First-principles data

According to r2SCAN+U and HSE06, CoSO₄F in P1̄ has a static dielectric constant κ of 9.8.
At the r2SCAN level, SnRuMnTa in F4̄3m shows a static dielectric constant κ of 59.2.
According to PBEsol, LiHfRhPb in F-43m has a static dielectric constant κ of 30.1.
At the PBEsol level, ScF3 in Pm-3m shows a static dielectric constant κ of 8.3.